According to r2SCAN, BaCrO4 (Cmcm, orthorhombic) has an average QTAIM charge of Ba of 1.70 e, an average QTAIM charge of Cr of 2.18 e and an average QTAIM charge of O of -0.97 e.
According to PBEsol, TiAuAl (F-43m, cubic) has a lowest optical phonon frequency at Γ (imaginary shown as negative) of 228.5 cm^-1 and a ne − no of 0.000.
At the PBEsol level, Nb4CrMn3 (P4/mmm, tetragonal) shows a heat of formation of -0.11 eV atom⁻¹.
According to PET-OMat-S (machine-learned potential), In6PAs3Sb2 (P-4m2, tetragonal) has a single-crystal elastic constant C44 of 29.42 GPa, a Poisson's ratio from the Hill-averaged bulk and shear moduli of 0.283, a HV (empirical estimate) of 3.388 GPa, a speed of sound (longitudinal, polycrystalline) of 3.758 km/s, a transverse wave speed cT in a polycrystalline solid of 2.067 km/s and a θD from the mean sound velocity of 217.6 K.
According to r2SCAN+rVV10, CsUOBr4 (C2/m) has a computed energy gap of 1.52 eV.
According to r2SCAN, Li2Ba2TeO6 (R-3m, rhombohedral) has an in-plane (ab) electron effective mass of 0.62 mₑ and an electron mass parallel to the c-axis of 0.40 mₑ.
At the r2SCAN with HSE06 band edges level, C on N's site in 4H-AlN (P63mc) (site 2a at 0 0 0.31) shows a PL FWHM (300 K, electron capture, initial charge 0) of 0.62 eV.
At the r2SCAN level, CsCl-type LaIn shows an ε2^inter(3 eV) of 9.3 and an ε2^inter(5 eV) of 5.0.
At the r2SCAN level, LaMg5Ga2 (Immm, orthorhombic) shows an elastic stiffness constant C11 of 82.7 GPa, an elastic stiffness constant C12 of 23.7 GPa, an elastic stiffness constant C13 of 41.5 GPa, an elastic stiffness constant C22 of 108 GPa, an elastic stiffness constant C23 of 13.5 GPa and an elastic stiffness constant C33 of 103 GPa.
According to r2SCAN+rVV10, BiIrO3 (Pnma, orthorhombic) has a density of 12.25 g cm⁻³, an energy above the convex hull of competing phases of 154 meV/atom and an atomization energy per atom of 4.71 eV atom⁻¹.
At the r2SCAN level, LiCaGe (Pnma, orthorhombic) shows a main component Vzz of the EFG tensor at Li of 0.05 ×10²¹ V/m², a η of the EFG at Li of 0.66, an unsigned quadrupole coupling constant (QCC) of Li of 0.049 MHz, a highest zero-field quadrupole resonance frequency of the Li nuclei of 0.026 MHz, a main component Vzz of the EFG tensor at Ca of 0.77 ×10²¹ V/m² and a η of the EFG at Ca of 0.48.
According to r2SCAN with HSE06 band edges, a N antisite on the Te site (N(Te)) in Li8N2Te (I41md, tetragonal) (at the allowed chemical potentials that minimize its formation energy) has a formation energy with the Fermi level at midgap of 1.80 eV.
At the r2SCAN level, YTiGe3 (P63/mmc, hexagonal) shows a main component Vzz of the EFG tensor at Y of 1.64 ×10²¹ V/m², a η of the EFG at Y of 0.00, a main component Vzz of the EFG tensor at Ti of -3.48 ×10²¹ V/m², a η of the EFG at Ti of 0.00, an unsigned quadrupole coupling constant (QCC) of Ti of 20.8 MHz and a highest zero-field quadrupole resonance frequency of the Ti nuclei of 4.45 MHz.
At the r2SCAN level, K2Pt(CN)4I2 (P21/c, monoclinic) shows a N 2p orbital occupancy per atom of 3.6, an occupied N 2p band centre relative to the VBM of -3.00 eV, an I 5p orbital occupancy per atom of 5.2 and an occupied I 5p band centre relative to the VBM of -1.02 eV.
According to r2SCAN, W3Mo (P4/mmm) has a Drude plasma frequency in the a direction of 7.5 eV and a plasma energy along the c axis of 7.5 eV.
At the PET-OMAD-S (machine-learned potential) level, BaLaTeS (C2/m) shows a GH of 21.61 GPa, a Hill Young's modulus EH of 56.55 GPa, a maximum phonon frequency at Γ (simulation cell) of 205.1 cm^-1, an enthalpy of mixing ΔH_mix from the R-3m end members BaLaTe2 and BaLaS2 of 43.70 meV/atom, a Poisson's ratio from the Hill-averaged bulk and shear moduli of 0.309 and a speed of sound (longitudinal, polycrystalline) of 3.694 km/s.
At the r2SCAN+rVV10 level, RbCaGeBr5 (C2/c, monoclinic) shows a heat of formation of -1.54 eV atom⁻¹.
According to r2SCAN+rVV10, As17Sb50Se33 glass (remark: a learned potential made the glass; this method failed its lab check; its conductivities tend to be low) has a thermal conductivity at 300 K from Allen-Feldman theory of 0.180 W m-1 K-1 and a coefficient of thermal diffusivity at 300 K of 0.132 mm²/s.
According to r2SCAN+U, LuPuO4 (P4/mmm, tetragonal) has an average Bader volume of Lu of 11.3 Å³, an average Bader volume of Pu of 14.0 Å³ and an average Bader volume of O of 11.9 Å³.
According to optPBE-vdW, Sn3Pt2S8Se2 (P3m1) (-1% uniaxial strain along [11-20]) has an E_strained − E_unstrained of 0.867 meV/atom and a uniaxial normal stress (compression negative) of -1.179 GPa.
According to HISS, a neutral Al vacancy (site 1 of 6) in BaCa3Al8 (Cm) (36-atom cell) has an electronic DOS in a window of about ±0.4 eV centered on the Fermi energy of 0.402 states/eV per atom.
According to r2SCAN, CsCl-type TiCo has an average spin moment per Co atom including induced moments of 0.89 μB.
At the r2SCAN level, Cu6BiPS8 (F-43m, cubic) shows a volume of 18.8 Å³ per atom.
According to LDA, KAlSi (P-6m2, hexagonal) (remark: doubtful: the gap is so narrow that the bands may be inverted) has a harmonic mean of the directional hole effective masses of 0.446 mₑ.
According to r2SCAN+D4, Nb5Sb9Se20 (P1) has a sliding barrier ΔE_slide of 1.29 meV Å⁻² and a sliding energy barrier (higher value if there are two interlayer gaps) of 1.29 meV Å⁻².
According to r2SCAN, In3Ga3AsP5 (Pm, monoclinic) has a heat of formation of -0.35 eV atom⁻¹.
At the r2SCAN level, La2Rh5Cu2Sb (P4/mbm, tetragonal) shows a D(EF) of 0.68 per eV per atom.
According to r2SCAN+D3(BJ), Pt3Se4Te2 (P3m1) (at 2 GPa) has a lowest optical phonon frequency at Γ (imaginary shown as negative) of 36.87 cm^-1.
At the r2SCAN level, KH2PO3S (Cm, monoclinic) shows a rigidity modulus of 14.9 GPa, a tensile modulus of 37.4 GPa, a Poisson coefficient of 0.26, a density of 2.20 g cm⁻³, a B of 25.0 GPa and a Ranganathan–Ostoja-Starzewski anisotropy index of 0.99.
At the r2SCAN+rVV10 level, C17H15NO4 (P-1, triclinic) shows a heat of formation of -0.24 eV atom⁻¹.
According to r2SCAN, Ti2Au2AlGa3 (Fmmm, orthorhombic) has an electronic DOS in a window of about ±0.4 eV centered on the Fermi energy of 0.458 states/eV per atom and an enthalpy of mixing ΔH_mix from the P4/mmm end members TiAuAl2 and TiAuGa2 of 1.477 meV/atom.
According to r2SCAN, CdGa4As4S (R3m, rhombohedral) (at 600 kelvin) has a median heat-carrier MFP of 36 nm, a median group velocity vg of the heat carriers of 2.3 km/s and a median heat-carrier lifetime of 16 ps.